Computed values

wurtzite MgSe in P6_3mc, hexagonal / GGA-PBE / volume of the unit cell: 107.6 Å³ / number of atoms in the cell: 4